compound; symmetry; method; magnetic moment per atom [μB per atom]
AsGaGe₂O₁₆Ti₄; Pmma; r2SCAN; 0.00